We ran r2SCAN meta-GGA on rhombohedral Mg3TaRh4 (space group R-3m) and found that its cell volume (hexagonal axes, Z = 3) is 359.7 Å³. When rhombohedral Mg2TiO3 (space group R3m) is calculated with r2SCAN meta-GGA, the cell volume (hexagonal axes, Z = 3) is 168.5 Å³ and the volume per atom is 9.360 Å³. We ran r2SCAN meta-GGA on hexagonal Pt2SnSb (space group P-6m2) and found that its cell volume is 82.16 Å³ and its number of formula units Z is 1. When CaPt2Al2 (space group P4/nmm) is calculated with r2SCAN meta-GGA, the cell volume (10 atoms) is 184.7 Å³. We ran TPSS on rhombohedral TaV2C2 (space group R-3m) and found that its cell volume (hexagonal axes) is 166.5 Å³ and its number of atoms in the cell is 15. We ran EAM (force field) on monoclinic Ti7Fe4Co2 (space group C2/m) and found that its cell volume (Z = 2) is 374.8 Å³ and its volume per atom is 14.41 Å³. When monoclinic CsKH2S2 (space group Pm) is calculated with r2SCAN+SOC, the cell volume is 166.3 Å³, the number of formula units Z is 1 and the volume per atom is 27.72 Å³. When MgAg2SiTe4 (space group I-42m) is calculated with HSE06 hybrid DFT, the cell volume (16 atoms) is 502.7 Å³. When tetragonal Mn8Pt7Si (space group I4/mmm) is calculated with r2SCAN meta-GGA, the cell volume is 464.3 Å³, the number of atoms in the cell is 32 and the volume per atom is 14.51 Å³. We ran r2SCAN meta-GGA on rhombohedral Sr3Sc4O9 (space group R-3m) and found that its cell volume (hexagonal axes, 48 atoms) is 661.5 Å³ and its volume per atom is 13.78 Å³. We ran DFT-LDA on ZnCdSi2As4 (space group I-4) and found that its cell volume is 350.1 Å³ and its number of atoms in the cell is 16. We ran DFT (PBEsol) on triclinic CaAg2PbSSe3 (space group P1) and found that its cell volume (Z = 1) is 195.2 Å³ and its volume per atom is 24.39 Å³. When trigonal LiScTe2 (space group P3m1) is calculated with DFT (PBEsol), the cell volume (Z = 1) is 110.0 Å³. When Ge4Si (space group C2/m) is calculated with DFT-LDA, the cell volume is 426.4 Å³ and the number of atoms in the cell is 20. We ran DFT (PBEsol) on orthorhombic Pd5Zn2Si (space group Pbam) and found that its cell volume (Z = 2) is 221.1 Å³. When NbTa2W8 (space group C2/m) is calculated with PET-MAD-S 1.6 (machine-learned potential), the cell volume is 361.9 Å³ and the number of atoms in the cell is 22. When orthorhombic PbLu2O4 (space group Cmcm) is calculated with r2SCAN meta-GGA, the cell volume (Z = 4) is 405.7 Å³ and the volume per atom is 14.49 Å³. When trigonal LiCrS2 (space group P-3m1) is calculated with SevenNet-l3i5 (machine-learned potential), the cell volume is 63.67 Å³, the number of formula units Z is 1 and the volume per atom is 15.92 Å³. We ran HSE12s on CdLa3O (space group Pm-3m) and found that its cell volume is 132.5 Å³, its number of formula units Z is 1 and its volume per atom is 26.49 Å³. When triclinic ScTeS (space group P-1) is calculated with r2SCAN meta-GGA, the cell volume is 157.6 Å³, the number of atoms in the cell is 6 and the volume per atom is 26.27 Å³. When tetragonal LaNi2Sb2 (space group P4/nmm) is calculated with r2SCAN meta-GGA, the cell volume (Z = 2) is 202.6 Å³. We ran r2SCAN meta-GGA on rhombohedral Ta3C2N (space group R3m) and found that its cell volume (hexagonal axes, 18 atoms) is 198.7 Å³. We ran r2SCAN+D3(BJ) on InAl5Te3Se3 (space group Cm) and found that its cell volume is 700.9 Å³ and its number of formula units Z is 2. We ran r2SCAN+rVV10 on monoclinic PdIn2Se4 (space group C2/m) and found that its cell volume is 363.3 Å³ and its number of atoms in the cell is 14.